Computed values

Formula & Space group & Functional & Result \\
\hline
Ag$_{3}$IBr$_{2}$ & P$\bar{3}$m1 & RPBE & unit cell volume (6 atoms) 171.6 Å³ \\
ThIrZn & Pnma & r²SCAN & unit cell volume 243.8 Å³; number of atoms in the cell 12 \\
Sr2PtH4 & I4/mmm & B3PW91 & unit cell volume 208.4 Å³; number of formula units Z 2 \\
AuInSiTe$_{4}$ & I$\bar{4}$ & r²SCAN & unit cell volume (14 atoms) 448.0 Å³ \\